We ran r²SCAN on MnSrN2 (Cmce, #64) and found that its EFG tensor eigenvalue Vzz for Sr is -8.90 ×10²¹ V/m², its asymmetry parameter of the electric field gradient at Sr is 0.61, its magnitude of e²qQ/h at the Sr site is 65.6 MHz, its max. NQR freq. (Sr) is 10.6 MHz, its EFG tensor eigenvalue Vzz for Mn is -4.56 ×10²¹ V/m² and its asymmetry parameter of the electric field gradient at Mn is 0.19.
When IrYbSb (Pnma, #62) is calculated with r²SCAN, the EFG tensor eigenvalue Vzz for Sb is 10.8 ×10²¹ V/m², the asymmetry parameter of the electric field gradient at Sb is 0.06, the magnitude of e²qQ/h at the Sb site is 142 MHz and the max. NQR freq. (Sb) is 42.5 MHz.
We ran r²SCAN on AlZr4C2 (Cmcm, #63) and found that its EFG tensor eigenvalue Vzz for Al is 1.33 ×10²¹ V/m², its asymmetry parameter of the electric field gradient at Al is 0.18, its magnitude of e²qQ/h at the Al site is 4.72 MHz, its max. NQR freq. (Al) is 1.41 MHz, its EFG tensor eigenvalue Vzz for C is 0.37 ×10²¹ V/m² and its asymmetry parameter of the electric field gradient at C is 0.72.
When Pt2Nb5Ti (P-4m2, #115) is calculated with r²SCAN, the EFG tensor eigenvalue Vzz for Ti is 0.36 ×10²¹ V/m², the asymmetry parameter of the electric field gradient at Ti is 0.00, the magnitude of e²qQ/h at the Ti site is 2.13 MHz and the max. NQR freq. (Ti) is 0.456 MHz.